First-principles data

[HSE06+D3] W3S7Br4 [P21/m]: conventional cell volume (28 atoms) = 683.8 Å³
[PBEsol] ZrWMo2Si8 [P4/mmm]: conventional cell volume = 167.5 Å³, number of atoms in the cell = 12
[r2SCAN] MoRuNiAl [F-43m]: conventional cell volume (16 atoms) = 216.1 Å³, volume per atom = 13.51 Å³
[r2SCAN+D4] C16H8N4Se [P2_1]: conventional cell volume (58 atoms) = 608.4 Å³, volume per atom = 10.49 Å³
[LDA] D022 VAl3: conventional cell volume = 112.1 Å³, number of formula units Z = 2
[PET-OMat-S (machine-learned potential)] LaRh2PtB [P4/mmm]: conventional cell volume = 80.46 Å³, number of atoms in the cell = 5
[PET-OMat-S (machine-learned potential)] Ba2LaTaO6 [C2/m]: conventional cell volume (20 atoms) = 331.3 Å³
[WC] zinc blende InP [F-43m]: conventional cell volume = 202.6 Å³, number of formula units Z = 4, volume per atom = 25.33 Å³
[PBEsol] KInC2O6 [R-3]: conventional cell volume (hexagonal axes) = 395.6 Å³, number of formula units Z = 3
[optB88-vdW] Y3TaN4 [Cmmm]: conventional cell volume = 212.6 Å³, number of formula units Z = 2, volume per atom = 13.29 Å³
[PBE0] Ga4GeSb2Se [I-42m]: conventional cell volume = 422.5 Å³, number of atoms in the cell = 16, volume per atom = 26.41 Å³
[HSE06] SnGe5Si4 [P2_1]: conventional cell volume = 451.6 Å³, number of atoms in the cell = 20
[HSE06] V6CrMo4In [Imm2]: conventional cell volume (24 atoms) = 339.8 Å³
[r2SCAN] Ca4CrN4 [P-1]: conventional cell volume (18 atoms) = 270.9 Å³, volume per atom = 15.05 Å³
[vdW-DF-cx] Zn2P2S6 [C2/m]: conventional cell volume (20 atoms) = 390.8 Å³
[r2SCAN] Zr2Nb2Pb2C3 [P-3m1]: conventional cell volume = 156.5 Å³, number of atoms in the cell = 9
[r2SCAN] YNiGaGe2 [Cmmm]: conventional cell volume (Z = 4) = 359.6 Å³, volume per atom = 17.98 Å³
[r2SCAN] Zn [Fmmm]: conventional cell volume (4 atoms) = 59.35 Å³
[r2SCAN+D3(BJ)] Ag2BiSbS2Cl4 [Amm2]: conventional cell volume (Z = 2) = 469.2 Å³
[PBEsol] NaBiTi2O6 [R3]: conventional cell volume (hexagonal axes) = 347.3 Å³, number of atoms in the cell = 30, volume per atom = 11.58 Å³
[MEAM (force field)] hcp Ir [P63/mmc]: conventional cell volume = 28.34 Å³, number of atoms in the cell = 2
[PBEsol] In [I4/mmm]: conventional cell volume = 50.89 Å³, number of atoms in the cell = 2
[r2SCAN] BaSrAgBi [F-43m]: conventional cell volume = 558.0 Å³, number of atoms in the cell = 16
[r2SCAN+rVV10] BeMg4S5 [I-4m2]: conventional cell volume (Z = 2) = 414.2 Å³